Calculated properties

r²SCAN predicts that La4Al2S (lanthanum aluminum sulfide) (C2/m) has an energy above the convex hull of 89 meV atom⁻¹, a cohesive energy (E_coh) of 4.58 eV per atom, a density of states at the Fermi level of 0.76 per eV per atom, a band-structure Sommerfeld coefficient γ_band of 12.46 mJ/(mol K²) and a D_calc of 4.97 g/cc. r²SCAN predicts that ScNpS3 (scandium neptunium sulfide) (Cmcm) has an energy above the convex hull of 0.0 meV atom⁻¹, a cohesive energy (E_coh) of 5.65 eV per atom, a density of states at the Fermi level of 0.05 per eV per atom, a band-structure Sommerfeld coefficient γ_band of 0.55 mJ/(mol K²), a D_calc of 5.87 g/cc and an E_form (SOC) of -2.117 eV per atom. r²SCAN gives intermetallic TaCu2Zn (P4/mmm) an energy above the convex hull of 74 meV atom⁻¹, a cohesive energy (E_coh) of 4.31 eV per atom, a density of states at the Fermi level of 0.62 per eV per atom, a band-structure Sommerfeld coefficient γ_band of 5.84 mJ/(mol K²), a D_calc of 11.38 g/cc and an E_form (SOC) of -0.002 eV per atom. r²SCAN predicts that CaGaAs (calcium gallium arsenide) (Pnma) has an energy above the convex hull of 22 meV atom⁻¹, a cohesive energy (E_coh) of 3.53 eV per atom, a density of states at the Fermi level of 0.08 per eV per atom, a band-structure Sommerfeld coefficient γ_band of 0.54 mJ/(mol K²) and a D_calc of 4.38 g/cc. r²SCAN gives intermetallic VPt (Pmma) an energy above the convex hull of 34 meV atom⁻¹, a cohesive energy (E_coh) of 5.82 eV per atom, a density of states at the Fermi level of 0.65 per eV per atom, a band-structure Sommerfeld coefficient γ_band of 3.06 mJ/(mol K²), a D_calc of 14.27 g/cc and an E_form (SOC) of -0.640 eV per atom. r²SCAN predicts that intermetallic MgHfPd (P4/nmm) has an energy above the convex hull of 0.0 meV atom⁻¹, a cohesive energy (E_coh) of 4.60 eV per atom, a density of states at the Fermi level of 0.52 per eV per atom, a band-structure Sommerfeld coefficient γ_band of 3.69 mJ/(mol K²), a D_calc of 9.29 g/cc and an E_form (SOC) of -0.537 eV per atom. r²SCAN predicts that LaNi2Si (lanthanum nickel silicide) (R-3m) has an energy above the convex hull of 0.0 meV atom⁻¹, a cohesive energy (E_coh) of 5.14 eV per atom, a density of states at the Fermi level of 0.57 per eV per atom, a band-structure Sommerfeld coefficient γ_band of 5.32 mJ/(mol K²) and a D_calc of 6.80 g/cc. r2SCAN+rVV10 predicts that AgAuSe (silver gold selenide) (P21) has an energy above the convex hull of 59 meV atom⁻¹, a cohesive energy (E_coh) of 3.28 eV per atom, a density of states at the Fermi level of 0.016 per eV per atom, a band-structure Sommerfeld coefficient γ_band of 0.12 mJ/(mol K²), a D_calc of 9.39 g/cc and an E_form (SOC) of -0.040 eV per atom. r²SCAN gives Co3InSnS2 (cobalt indium tin sulfide) (R-3m) an energy above the convex hull of 62 meV atom⁻¹, a cohesive energy (E_coh) of 3.98 eV per atom, a density of states at the Fermi level of 0.14 per eV per atom, a band-structure Sommerfeld coefficient γ_band of 2.24 mJ/(mol K²), a D_calc of 7.30 g/cc and an E_form (SOC) of -0.300 eV per atom. r²SCAN predicts that V8Mn2Co (C2/m) has an energy above the convex hull of 43 meV atom⁻¹, a cohesive energy (E_coh) of 4.51 eV per atom, a density of states at the Fermi level of 0.67 per eV per atom, a band-structure Sommerfeld coefficient γ_band of 17.4 mJ/(mol K²) and a D_calc of 7.06 g/cc. r²SCAN predicts that LaGa2Al4 (Cmmm) has an energy above the convex hull of 75 meV atom⁻¹, a cohesive energy (E_coh) of 3.74 eV per atom, a density of states at the Fermi level of 0.49 per eV per atom, a band-structure Sommerfeld coefficient γ_band of 8.12 mJ/(mol K²) and a D_calc of 4.78 g/cc. r2SCAN+rVV10 predicts that AuSnGeTe3 (P21/m) has an energy above the convex hull of 58 meV atom⁻¹, a cohesive energy (E_coh) of 3.23 eV per atom, a density of states at the Fermi level of 0.34 per eV per atom, a band-structure Sommerfeld coefficient γ_band of 4.80 mJ/(mol K²), a D_calc of 7.71 g/cc and an E_form (SOC) of -0.083 eV per atom. r²SCAN predicts that LaRhN3 (Cmmm) has an energy above the convex hull of 51 meV atom⁻¹, a cohesive energy (E_coh) of 5.36 eV per atom, a density of states at the Fermi level of 0.19 per eV per atom, a band-structure Sommerfeld coefficient γ_band of 2.20 mJ/(mol K²) and a D_calc of 6.72 g/cc. r²SCAN predicts that MnFe4Si3 (Amm2) has an energy above the convex hull of 15 meV atom⁻¹, a cohesive energy (E_coh) of 4.76 eV per atom, a density of states at the Fermi level of 0.60 per eV per atom, a band-structure Sommerfeld coefficient γ_band of 11.28 mJ/(mol K²) and a D_calc of 6.49 g/cc. r²SCAN gives intermetallic AuZn5 (Cm) an energy above the convex hull of 31 meV atom⁻¹, a cohesive energy (E_coh) of 1.89 eV per atom, a density of states at the Fermi level of 0.18 per eV per atom, a band-structure Sommerfeld coefficient γ_band of 2.58 mJ/(mol K²), a D_calc of 9.87 g/cc and an E_form (SOC) of -0.095 eV per atom. r²SCAN predicts that PuNi3-type ThFe3 (R-3m) has an energy above the convex hull of 54 meV atom⁻¹, a cohesive energy (E_coh) of 4.93 eV per atom, a density of states at the Fermi level of 0.91 per eV per atom, a band-structure Sommerfeld coefficient γ_band of 8.56 mJ/(mol K²), a D_calc of 10.13 g/cc and an E_form (SOC) of 0.036 eV per atom. r²SCAN gives GaTi5S8 (gallium titanium sulfide) (C2/m) an energy above the convex hull of 78 meV atom⁻¹, a cohesive energy (E_coh) of 5.01 eV per atom, a density of states at the Fermi level of 0.42 per eV per atom, a band-structure Sommerfeld coefficient γ_band of 14.0 mJ/(mol K²) and a D_calc of 3.61 g/cc. r²SCAN gives intermetallic BaIn4 (I4/mmm) an energy above the convex hull of 0.0 meV atom⁻¹, a cohesive energy (E_coh) of 2.84 eV per atom, a density of states at the Fermi level of 0.19 per eV per atom, a band-structure Sommerfeld coefficient γ_band of 2.25 mJ/(mol K²) and a D_calc of 6.53 g/cc. r²SCAN predicts that intermetallic FeRh5Pt2 (I4/mmm) has an energy above the convex hull of 53 meV atom⁻¹, a cohesive energy (E_coh) of 5.49 eV per atom, a density of states at the Fermi level of 1.07 per eV per atom, a band-structure Sommerfeld coefficient γ_band of 20.24 mJ/(mol K²), a D_calc of 14.24 g/cc and an E_form (SOC) of -0.086 eV per atom. r²SCAN gives intermetallic Sr3Cu2Ga9 (Immm) an energy above the convex hull of 75 meV atom⁻¹, a cohesive energy (E_coh) of 3.15 eV per atom, a density of states at the Fermi level of 0.27 per eV per atom, a band-structure Sommerfeld coefficient γ_band of 9.0 mJ/(mol K²) and a D_calc of 6.10 g/cc. r2SCAN+rVV10 gives CaIn2UTe4 (P2/m) an energy above the convex hull of 92 meV atom⁻¹, a cohesive energy (E_coh) of 3.84 eV per atom, a density of states at the Fermi level of 0.35 per eV per atom, a band-structure Sommerfeld coefficient γ_band of 6.48 mJ/(mol K²), a D_calc of 6.27 g/cc and an E_form (SOC) of -0.892 eV per atom. r²SCAN gives intermetallic SrIn3Ga2 (Immm) an energy above the convex hull of 90 meV atom⁻¹, a cohesive energy (E_coh) of 2.73 eV per atom, a density of states at the Fermi level of 0.35 per eV per atom, a band-structure Sommerfeld coefficient γ_band of 4.92 mJ/(mol K²) and a D_calc of 6.24 g/cc. r²SCAN predicts that intermetallic V2W6Al (C2/m) has an energy above the convex hull of 89 meV atom⁻¹, a cohesive energy (E_coh) of 6.78 eV per atom, a density of states at the Fermi level of 0.67 per eV per atom, a band-structure Sommerfeld coefficient γ_band of 14.31 mJ/(mol K²), a D_calc of 14.93 g/cc and an E_form (SOC) of -0.028 eV per atom. r2SCAN+rVV10 predicts that Sr6AlSb2 (P-62m) has an energy above the convex hull of 42 meV atom⁻¹, a cohesive energy (E_coh) of 3.08 eV per atom, a density of states at the Fermi level of 0.32 per eV per atom, a band-structure Sommerfeld coefficient γ_band of 6.75 mJ/(mol K²), a D_calc of 3.93 g/cc and an E_form (SOC) of -0.745 eV per atom.